Calculated properties

| formula | symmetry | system | theory | remark | defect formation energy with E_F halfway between the VBM and CBM [eV] |
|---|---|---|---|---|---|
| Ba3P6O6N8 | P-3 | F on O's site, in equilibrium with the phases into which the crystal would decompose | r2SCAN with HSE06 band edges | further charges may be stable | 2.05 |
| ordered BeGe$_{0.5}$Si$_{0.5}$As$_{2}$ | I$\bar{4}$ | Ge-site Ce, in the growth limit that most favours this defect | r2SCAN with HSE06 band edges | - | 3.13 |
| C₁₆H₆O₈Pb₂ | C2/m | vacancy on the oxygen sublattice (V_{O}), Wyckoff position 8j (0.12, 0.13, 0.33), chemical potentials set by the decomposition products | r2SCAN+rVV10 with HSE06 band edges | - | 2.21 |
| GaAlO₃ | Pna2₁ | vacancy on the gallium sublattice (V_{Ga}), 4a position (0.18, 0.84, 0.19), optimal growth conditions for forming this defect | r2SCAN with HSE06 band edges | - | 2.61 |
| Sr₂MgBiSb | Cmc2₁ | lithium-on-strontium substitution (Li_{Sr}), 4a position (0, 0.03, 0), optimal growth conditions for forming this defect | r2SCAN+rVV10 with HSE06 band edges | - | 0.74 |
| PdGeS₃ | C2/m | chromium-on-palladium substitution (Cr_{Pd}), in the growth limit that most favours this defect | r2SCAN+rVV10 with HSE06 band edges | further charges may be stable | 0.83 |
| SrWO₄ | P4/nbm | oxygen interstitial (Oᵢ), in the growth limit that most favours this defect | r2SCAN with HSE06 band edges | further charges may be stable | 2.77 |
| Sr₂BN₂F | Pnma | antisite boron on the nitrogen sublattice (B_{N}), 4c site (0.32, 0.25, 0.73), most favorable growth conditions for this defect | r2SCAN with HSE06 band edges | - | 2.98 |
| KCu₂NbSe₄ | Ama2 | vacancy on the copper sublattice (V_{Cu}), Wyckoff site 4b, x = 0.25, y = 0.39, z = 0.25, growth conditions minimizing the defect formation energy | r2SCAN+rVV10 with HSE06 band edges | - | 0.14 |
| Ca2Sn | Pnma | Sb on Sn's site, in the growth that favours it most | r2SCAN with HSE06 band edges | further charges may be stable | 0.09 |
| BaSnS₃ | Pnma | antimony-on-tin substitution (Sb_{Sn}), in the growth limit that most favours this defect | r2SCAN+rVV10 with HSE06 band edges | - | 0.28 |
| BaSi₆ON₈ | Imm2 | aluminum-on-silicon substitution (Al_{Si}), Wyckoff position 4d (0, 0.34, 0.46), growth conditions most favorable for the defect | r2SCAN with HSE06 band edges | further charges may be stable | 0.22 |